[r2SCAN] ordered Hf0.5Zr0.5O2 [Pc], Si dopant on a Hf site next to a Si dopant on a Hf site (SiHf–SiHf), chemically ordered alloy: metastable (0/-1) charge transition level above the VBM = 4.42 eV
[r2SCAN] beta-gallium oxide, Al dopant on a Ga site next to a C dopant on an O site (AlGa–CO): metastable (+1/0) charge transition level above the VBM = 1.40 eV
[r2SCAN] HfSiO4 [I41/amd], Al on Si's site next to P on Si's site (remark: Al_Si–P_Si(-4) has rearranged away from the named sites; some electrons of Al_Si–P_Si(-4) may be the host's own): metastable (-3/-4) charge transition level above the VBM = 5.24 eV
[r2SCAN] baddeleyite-type hafnium oxide, S dopant on an O site next to a Si dopant on a Hf site (SO–SiHf) (remark: S_O–Si_Hf(+4) has rearranged away from the named sites; a level of S_O–Si_Hf may be missing): metastable (+4/+3) charge transition level above the VBM = 2.36 eV
[HSE06] α-quartz silica [P3221], Hf dopant on a Si site next to an interstitial Li atom (Hf_Si–Li_i) (remark: the host may rearrange around Hf_Si–Li_i(-1)): metastable (0/-1) charge transition level above the VBM = 5.98 eV, metastable (0/-1) charge transition level below the CBM = 1.80 eV